CrO3 (Ama2) by r2SCAN+rVV10 → unit cell volume (16 atoms) 219.7 Å³
Ba2FeSnO6 (#139) by r2SCAN+U → unit cell volume (20 atoms) 267.2 Å³
LiScRhSb (#216) by PET-OMAD-S (machine-learned potential) → unit cell volume 257.2 Å³, number of atoms in the cell 16
orthorhombic bismuth orthotantalate by optB88-vdW → unit cell volume 337.9 Å³, number of atoms in the cell 24
MnP-type nickel monogermanide by r²SCAN → unit cell volume 106.3 Å³, number of atoms in the cell 8
cubic AuCaBi by PBEsol+SOC → unit cell volume 321.5 Å³, number of atoms in the cell 12
trifluoroborane (BF3) (#63) by HSE06+D3 → unit cell volume 243.7 Å³, number of atoms in the cell 16
CuTaO3 (R-3c) by r2SCAN+rVV10 → unit cell volume (hexagonal axes, Z = 6) 327.6 Å³
Cd2NF (#166) by AM05 → unit cell volume (hexagonal axes, Z = 3) 173.2 Å³
Lu24Cu7TiO48 (#1) by r2SCAN+U → unit cell volume 977.6 Å³, number of formula units Z 1
PdOsSbTe3 (#4) by r²SCAN → unit cell volume 290.6 Å³, number of atoms in the cell 12
HfZr5In6 (#71) by PBEsol → unit cell volume 508.1 Å³, number of formula units Z 2
Sr3Co3O8 (#164) by r2SCAN+U → unit cell volume (14 atoms) 189.1 Å³, volume per atom 13.51 Å³
IrNiSi (#194) by PBEsol → unit cell volume 71.91 Å³, number of formula units Z 2
Ru3AgCu2 (#123) by SG4 → unit cell volume 80.18 Å³, number of atoms in the cell 6
Rb3SrHg2F9 (#164) by r²SCAN → unit cell volume (15 atoms) 293.7 Å³
Mg2PdB2 (R-3m) by r²SCAN → unit cell volume (hexagonal axes, Z = 3) 184.5 Å³
CoNiCu (Imm2) by PET-OMat-S (machine-learned potential) → unit cell volume (6 atoms) 66.77 Å³
Rb5AuO (C2/c) by r²SCAN → unit cell volume (Z = 4) 1344 Å³
BaSrZr2O6 (#25) by SevenNet-l3i5+D3(BJ) (machine-learned potential) → unit cell volume 148.7 Å³, number of formula units Z 1, volume per atom 14.87 Å³
L12 ZrPt3 (Pm-3m) by PBE → unit cell volume 66.24 Å³, number of formula units Z 1, volume per atom 16.56 Å³
Mo3N2 (#194) by r²SCAN → unit cell volume (Z = 2) 111.9 Å³
Nb9Mo2C9 (#2) by r²SCAN → unit cell volume 242.2 Å³, number of atoms in the cell 20, volume per atom 12.11 Å³
MgIrRuCoC (#47) by LDA → unit cell volume 59.75 Å³, number of atoms in the cell 5
PdNiGa2 (#123) by PBEsol → unit cell volume (4 atoms) 52.41 Å³
rock-salt BaTe (Fm-3m) by PET-MAD-S 1.6 (machine-learned potential) → unit cell volume (Z = 4) 349.4 Å³, volume per atom 43.67 Å³
rock-salt cadmium(II) selenide by HSE06+D3 → unit cell volume (Z = 4) 175.1 Å³
gamma-NiB4O7 by r2SCAN+U → unit cell volume 548.6 Å³, number of formula units Z 6
RbBaTiTaO6 (#160) by r²SCAN → unit cell volume (hexagonal axes, Z = 3) 395.7 Å³
Na3AsS4 (Pmn21) by HSE06 → unit cell volume 435.9 Å³, number of formula units Z 2
VWIrPt (#47) by r²SCAN → unit cell volume (Z = 1) 57.68 Å³, volume per atom 14.42 Å³
Sc2MgZn16 (#160) by r²SCAN → unit cell volume (hexagonal axes, 57 atoms) 865.3 Å³, volume per atom 15.18 Å³